First-principles data

crystal  symmetry  functional  remark  bulk modulus [GPa]
trigonal CaMgAu₂Al₂  P-3m1  r²SCAN  -  72
monoclinic AgBi₂Se₃F  P2₁/m  r²SCAN  -  59
tetragonal MgAl₄  I4/mmm  r²SCAN  -  78
WPdSi  Pnma  MACE-MPA-0 (machine-learned potential)  doubtful: it relaxed to a cell whose proportions differ from the given one's by over 8%  254
orthorhombic ZrNb₅  Cmmm  r²SCAN  -  151
Sc3HfN4  P63/mmc  r²SCAN  -  229
monoclinic TlCaB₅O₁₀  P2₁/c  r²SCAN  -  128
VMn3Ge2C2  P3m1  PET-OMat-S (machine-learned potential)  -  164